Computed values

formula, space group, theory, HSE06 independent-particle birefringence in the long-wavelength limit, long-wavelength refractive index (HSE06-IPA)
Li3LuAt6, C2, "HSE06 with independent particles, at long wavelengths", 0.015, 2.11